DFT results

tetragonal Bi2LaO4I [No. 123] was studied in r2SCAN, of the electrons alone, at long wavelengths, where its birefringence δ equals 0.246 and its index of refraction equals 2.470.
hexagonal Rb2Te2 [No. 189] was studied in r2SCAN, of the electrons alone, where its birefringence δ equals 0.635 and its index of refraction equals 2.000.
Within r2SCAN, of the electrons alone, at long wavelengths, orthorhombic PtNa2S2 [No. 71] is found to have a birefringence δ of 0.928 and an index of refraction of 2.419.
Within r2SCAN, of the electrons alone, at long wavelengths, rhombohedral Sn2SeBr2 [No. 166] is found to have a birefringence δ of 0.733 and an index of refraction of 2.945.
orthorhombic KBF4 [No. 63] was studied in r2SCAN, of the electrons alone, at long wavelengths, where its birefringence δ equals 0.013 and its index of refraction equals 1.312. In the lab, KBF4 (Pnma) shows a size of the birefringence of 0.001. In the lab, KBF4 (avogadrite, Pnma) shows a refractive index of 1.3 (at 589 nm).
Tl2Ag2ThTe4 [C2/m] was studied in r2SCAN, of the electrons alone, at long wavelengths, where its birefringence δ equals 0.122 and its index of refraction equals 3.205.
Within r2SCAN, of the electrons alone, at long wavelengths, rhombohedral ScNaTe2 [No. 166] is found to have a birefringence δ of 0.604 and an index of refraction of 2.825.
orthorhombic BiBr2F [No. 71] was studied in r2SCAN, of the electrons alone, where its birefringence δ equals 0.644 and its index of refraction equals 2.098.